Calculated properties

- Bi15Sc16WO48 (space group R3): r²SCAN unit-cell volume (hexagonal axes) 3257 Å³, number of formula units Z 3
- AuInCl4 (space group C2/m): PBE+D3(BJ) cell volume V (12 atoms) 308.3 Å³, volume per atom 25.69 Å³
- Zr2PdNiZn2In2 (space group P-4m2): HISS unit cell volume 136.2 Å³, number of formula units Z 1
- LiSr2O6I (space group R-3): PBEsol cell volume V (hexagonal axes) 370.7 Å³, number of formula units Z 3
- GdNiSn4Ge2 (space group R-3m): MACE-MPA-0 (machine-learned potential) cell volume V (hexagonal axes) 576.2 Å³, number of atoms in the cell 24
- Al (space group Fm-3m): PBEsol unit cell volume 64.64 Å³, number of atoms in the cell 4
- fcc Tc: AM05 unit cell volume 55.87 Å³, number of atoms in the cell 4
- LuPaIr2 (space group Pmc21): r²SCAN volume of the unit cell 163.1 Å³, number of atoms in the cell 8